Within r2SCAN meta-GGA, Co3Ni (P6_3/mmc) is found to have a small-sphere absorption in water over the 400–700 nm range of 10 μm²/μm³ and a small-sphere absorption in water over the 700–1350 nm range of 3.7 μm²/μm³.

Within r2SCAN meta-GGA, Mg2PtAu (P4/mmm) is found to have a small-sphere absorption in water over the 400–700 nm range of 16 μm²/μm³ and a small-sphere absorption in water over the 700–1350 nm range of 2.7 μm²/μm³.

Within r2SCAN meta-GGA, AgGa3Al2 (C2/m) is found to have a small-sphere absorption in water over the 400–700 nm range of 4.1 μm²/μm³ and a small-sphere absorption in water over the 700–1350 nm range of 1.0 μm²/μm³.

Within r2SCAN meta-GGA, LaHfGe (I4/mmm) is found to have a small-sphere absorption in water over the 400–700 nm range of 15 μm²/μm³ and a small-sphere absorption in water over the 700–1350 nm range of 5.4 μm²/μm³.